First-principles data

Task: estimate the HSE06 result for Al vacancy in amorphous HfAl2O5 (mean over sites) (remark: this method missed its lab check; a learned potential made the glass).
Answer: vertical (Franck–Condon) -2 → -3 transition level above the VBM 3.74 eV and energy separation from the vertical -2 → -3 level up to the conduction band edge 1.99 eV

Q: What does r2SCAN give for hexagonal tricopper silicide in P6_3/mmc?
A: The electric field gradient V_zz at Si is -1.40 ×10²¹ V/m² and the η of the EFG at Si is 0.00.

Q: What does r2SCAN give for scheelite-type KTcO4 in I41/a?
A: The calculated band-gap energy is 3.73 eV.

Task: estimate the r2SCAN+rVV10 result for orthorhombic PtGe(101) covered by cubic Pt(100).
Answer: work of separation W_sep 3.74 J/m^2, shortest film–substrate distance 2.39 Å and CPD 0.759 eV

Task: estimate the r2SCAN result for La5RhAu2 in Pbam.
Answer: La 5d orbital occupancy per atom 2.2, normalized first moment of the occupied La 5d projected density of states about E_F -1.71 eV, La 4f orbital occupancy per atom 0.2, normalized first moment of the occupied La 4f projected density of states about E_F -1.83 eV, Rh 4d orbital occupancy per atom 8.3 and normalized first moment of the occupied Rh 4d projected density of states about E_F -3.08 eV

Q: What does r2SCAN give for orthorhombic La2YSbO7 in Imma?
A: The m_e* is 0.57 m_e.

Task: estimate the r2SCAN result for Zr4RuTe4 in I4/m (no spin).
Answer: theoretical density 7.31 g/cm3, E_coh 5.08 eV atom⁻¹ and N(E_F) 0.728 per eV per atom

Q: What does r2SCAN give for rhombohedral BaPt2In in R-3m?
A: The magnitude of the In quadrupole coupling constant is 418 MHz and the highest NQR transition frequency for In is 69.7 MHz.